With r2SCAN with HSE06 band edges, we obtain for P on S's site in NaErS2 (R-3m) (remark: 4f levels left out) a charge-state transition level (2+/+) referenced to the VBM of 0.47 eV, a charge-state transition level (2+/+) under the CBM of 2.79 eV, a charge-state transition level (+/0) referenced to the VBM of 0.64 eV, a charge-state transition level (+/0) under the CBM of 2.62 eV, a charge-state transition level (0/−) referenced to the VBM of 1.25 eV and a charge-state transition level (0/−) under the CBM of 2.01 eV.
With r²SCAN, we obtain for Ga2Ir3W (P4/mmm) a reflectivity at 450 nm of 49 %, a reflectivity at 550 nm of 56 %, a reflectivity at 633 nm of 61 % and a reflectivity at 650 nm of 61 %.
With MEAM (force field), we obtain for Cu3Au-type Ni3Mn (-2% strain applied along the [001] axis) an energy difference ΔE with respect to the unstrained lattice of 1.841 meV/atom and a uniaxial stress σ (positive in tension) of -2.576 GPa.
Calculations on the (010) surface of Ag2Cu2TeO6 (C2/m) (13.2 Å film) with PBEsol (remark: not the ground state) yield a surface energy γ of 0.8 J/m^2.
With r2SCAN with HSE06 band edges, we obtain for a N-on-O antisite (NO) in Ba4B2ON4 (Cmce) (growth conditions giving the lowest defect formation energy) (remark: further charges may be stable) a formation energy (charge +1, Fermi level at VBM) of 0.59 eV, a formation energy (charge 0, Fermi level at VBM) of 1.31 eV and a formation energy (charge -1, Fermi level at VBM) of 3.10 eV.
Calculations on a Cl atom occupying an O lattice site (ClO) in RbH2I3O9 (P1) (1a position with (x, y, z) = (0.0, 0.58, 0.06)) with r2SCAN with HSE06 band edges yield a PL FWHM (300 K, hole capture, initial charge 0) of 0.71 eV.
Calculations on C8H14O5 (P2_1) with r2SCAN+rVV10 shifted to the HSE06 gap yield a direct optical absorption onset E_onset at 1 μm⁻¹ of 7.16 eV, a calculated E_onset − E_g of 0.21 eV, a direct optical absorption onset E_onset at 10 μm⁻¹ of 8.18 eV, a linear absorption coefficient (direct transitions, 589 nm) of 0.00 per μm and a photovoltaic efficiency limit of a 0.5 μm film from direct optical transitions of 0.0 %.
Calculations on the (100) surface of KCdAs (P4/nmm) (9.0 Å film) with HSE06 yield a surface energy γ of 0.4 J/m^2.